{"formula": "vertical MgCl₂/ZrSe₃ heterostructure of monolayers", "xc": "r2SCAN+rVV10 with HSE06 band edges", "electron barrier from the lower sheet into the upper [eV]": 2.79}